Computed values

- monoclinic Al₂Ba [C2/m]: r2SCAN meta-GGA n(Ba 5p) per atom summed over filled states 6.0, occupied Ba 5p band centre relative to E_F -13.95 eV, n(Al 3p) per atom summed over filled states 2.6, occupied Al 3p band centre relative to E_F -2.26 eV
- monolayer WSSe stacked on monolayer molybdenum diselenide: HSE06 with r2SCAN's spin-orbit shift theoretical E_g(MoSe₂) 1.795 eV, theoretical E_g(WSSe) 1.904 eV